DFT results

## tetragonal V$_3$Co$_2$Ni$_3$Pt$_4$ (space group I$\bar{4}$m2)
r2SCAN meta-GGA results
volume of the conventional unit cell (24 atoms): 307.0 Å³

## trigonal Ir$_2$Co$_3$Ag (space group P3m1)
SevenNet-0 (machine-learned potential) results
unit cell volume: 80.06 Å³
number of atoms in the cell: 6

## Ta3NbAsP3 (space group Cm)
SOGGA results
unit cell volume: 251.6 Å³
number of formula units Z: 2

## Fe6Co (space group R-3m)
GGA-PBEsol results
conventional cell volume (hexagonal axes): 230.1 Å³
number of formula units Z: 3

## monoclinic W$_3$Sn$_2$ (space group P2$_1$/m)
r2SCAN meta-GGA results
conventional cell volume (Z = 6): 624.3 Å³

## monoclinic Ta$_3$Nb$_2$Te$_4$ (space group Cm)
HSE06 hybrid DFT results
unit cell volume (Z = 2): 385.0 Å³

## cubic LaAlO3 (space group Pm-3m)
BLYP+D4 results
volume of the conventional unit cell: 54.81 Å³
number of atoms in the cell: 5

## hexagonal Rh (space group P6$_3$/mmc)
r2SCAN meta-GGA results
unit cell volume: 55.15 Å³
number of atoms in the cell: 4